Calculated properties

r2SCAN + SOC gives positive charge carriers (holes) in H<sub>7</sub>Na<sub>5</sub>O<sub>18</sub>Se<sub>4</sub> in P-1 (remark: The holes are so heavy that they may hop rather than move in bands, which the calculation assumes) a thermopower at 900 K for a doping level of 1e+18 cm⁻³ of 814 μV K⁻¹, a thermopower at 900 K for a doping level of 1e+19 cm⁻³ of 616 μV K⁻¹, a thermopower at 900 K for a doping level of 1e+20 cm⁻³ of 417 μV K⁻¹ and a thermopower at 900 K for a doping level of 1e+21 cm⁻³ of 214 μV K⁻¹.
r2SCAN + SOC gives holes in AgNbO3 in Pm-3m a thermopower at 900 K for a doping level of 1e+18 cm⁻³ of 912 μV K⁻¹, a thermopower at 900 K for a doping level of 1e+19 cm⁻³ of 715 μV K⁻¹, a thermopower at 900 K for a doping level of 1e+20 cm⁻³ of 517 μV K⁻¹ and a thermopower at 900 K for a doping level of 1e+21 cm⁻³ of 323 μV K⁻¹.